{"compound": "Ag₂ZnSiO₄", "space_group": "I4̄, no. 82", "method": "GGA-PBEsol", "volume of the unit cell (Z = 2) [Å³]": 204.1, "volume per atom [Å³]": 12.76}
{"compound": "In2SbTe", "space_group": "P4/mmm", "method": "r²SCAN", "volume of the unit cell (Z = 1) [Å³]": 116.1, "volume per atom [Å³]": 29.02}